DFT results

compound  symmetry  method  result
Ba1 S2 Sn1  R-3m  r2SCAN+rVV10  net magnetic moment 0.00 μB/atom
ordered KI0.25Cl0.75  Pm-3m  GGA-PBE  static dielectric constant 8.2
Al4 Ta1 W1  P4/mmm  GGA-PBEsol  density of states within about 0.2 eV of the Fermi level 0.801 states/eV per atom; Drude plasma energy (mean over directions) 4.725 eV; Drude plasma energy (in the basal plane) 5.209 eV; Drude plasma energy (along c) 3.567 eV; resistivity times mean free path, ρλ (mean over directions) 9.671 10⁻¹⁶ Ω m²; resistivity times mean free path, ρλ (in the basal plane) 8.134 10⁻¹⁶ Ω m²
Co4 Sn1 Zr3  Im-3m  r²SCAN  density 8.11 g/cm³; energy above competing phases 95 meV/atom; cohesive energy 5.17 eV/atom; states at Fermi level 0.46 per eV per atom